Calculated properties

r2SCAN run on Nb5 Ta2 in R-3m finished: colour CIELAB (L*) = 76, colour CIELAB (a*) = 2, colour CIELAB (b*) = -3, colour CIELAB (C*) = 4
r2SCAN run on Ga2 Nb1 Ti1 in Amm2 finished: colour CIELAB (L*) = 75, colour CIELAB (a*) = 2, colour CIELAB (b*) = 2, colour CIELAB (C*) = 3
r2SCAN run on Ge1 Mg1 Yb1 in Pnma finished: colour CIELAB (L*) = 76, colour CIELAB (a*) = 0.00, colour CIELAB (b*) = -3, colour CIELAB (C*) = 3
r2SCAN run on As2 Mg1 Ni5 in Immm finished: colour CIELAB (L*) = 80, colour CIELAB (a*) = 0.00, colour CIELAB (b*) = 8, colour CIELAB (C*) = 8
r2SCAN run on Ga2 P1 Pd6 in P-62m finished: colour CIELAB (L*) = 81, colour CIELAB (a*) = -6, colour CIELAB (b*) = 6, colour CIELAB (C*) = 8
r2SCAN run on Ir2 Ni1 Zn3 in Cmmm finished: colour CIELAB (L*) = 78, colour CIELAB (a*) = 0.00, colour CIELAB (b*) = 3, colour CIELAB (C*) = 4
r2SCAN run on Y3Mg3Zn2Al in P-62m finished: colour CIELAB (L*) = 84, colour CIELAB (a*) = -1, colour CIELAB (b*) = 4, colour CIELAB (C*) = 5
r2SCAN run on Cu1 In4 Zr5 in P4/mmm finished: colour CIELAB (L*) = 74, colour CIELAB (a*) = 1, colour CIELAB (b*) = 2, colour CIELAB (C*) = 2
r2SCAN run on Al9 Ni4 Sc11 in Cmmm finished: colour CIELAB (L*) = 78, colour CIELAB (a*) = 1, colour CIELAB (b*) = 1, colour CIELAB (C*) = 2
r2SCAN run on As1 Co2 P1 Sr1 in I4mm finished: colour CIELAB (L*) = 71, colour CIELAB (a*) = -2, colour CIELAB (b*) = 11, colour CIELAB (C*) = 11
r2SCAN run on Ba1 Ga1 Mg1 Sr1 in F-43m finished: colour CIELAB (L*) = 85, colour CIELAB (a*) = -6, colour CIELAB (b*) = 2, colour CIELAB (C*) = 6
r2SCAN run on Mg2 Pd1 Sn2 in C2/m finished: colour CIELAB (L*) = 80, colour CIELAB (a*) = 0.00, colour CIELAB (b*) = 0.00, colour CIELAB (C*) = 0.00
r2SCAN run on Sc5 Se7 in C2/m finished: colour CIELAB (L*) = 63, colour CIELAB (a*) = -3, colour CIELAB (b*) = -8, colour CIELAB (C*) = 9
r²SCAN+rVV10 run on La3SbS2 in Immm finished: colour CIELAB (L*) = 56, colour CIELAB (a*) = -4, colour CIELAB (b*) = -4, colour CIELAB (C*) = 6
r2SCAN run on Mg3 Rh3 Si8 in F-43m finished: colour CIELAB (L*) = 74, colour CIELAB (a*) = 7, colour CIELAB (b*) = 0.00, colour CIELAB (C*) = 7
r²SCAN+rVV10 run on Ba2 Ga1 Sb2 in C2/m finished: colour CIELAB (L*) = 68, colour CIELAB (a*) = -2, colour CIELAB (b*) = 1, colour CIELAB (C*) = 2
r2SCAN run on YRhIrGa2 in I-4m2 finished: colour CIELAB (L*) = 78, colour CIELAB (a*) = -4, colour CIELAB (b*) = 6, colour CIELAB (C*) = 7
r2SCAN run on Ba2Zr2O5 in Imma finished: colour CIELAB (L*) = 44, colour CIELAB (a*) = 1, colour CIELAB (b*) = -3, colour CIELAB (C*) = 3
r2SCAN run on Al2 Ga1 Rh5 in Pbam finished: colour CIELAB (L*) = 82, colour CIELAB (a*) = -1, colour CIELAB (b*) = 0.00, colour CIELAB (C*) = 1
r²SCAN+rVV10 run on La4 Sb2 Sn1 Te1 in I-4m2 finished: colour CIELAB (L*) = 66, colour CIELAB (a*) = 1, colour CIELAB (b*) = 0.00, colour CIELAB (C*) = 1
r2SCAN run on Sr2Ir2Ga in C2/c finished: colour CIELAB (L*) = 73, colour CIELAB (a*) = -2, colour CIELAB (b*) = 1, colour CIELAB (C*) = 2
r2SCAN run on Ag1 Sr6 Zn5 in Cmmm finished: colour CIELAB (L*) = 79, colour CIELAB (a*) = -1, colour CIELAB (b*) = 2, colour CIELAB (C*) = 2
r2SCAN run on Pd7SnSb2 in I4/mmm finished: colour CIELAB (L*) = 82, colour CIELAB (a*) = -1, colour CIELAB (b*) = 8, colour CIELAB (C*) = 8
r2SCAN run on Rh3 Sc1 Zn2 in P-3m1 finished: colour CIELAB (L*) = 76, colour CIELAB (a*) = -1, colour CIELAB (b*) = 3, colour CIELAB (C*) = 3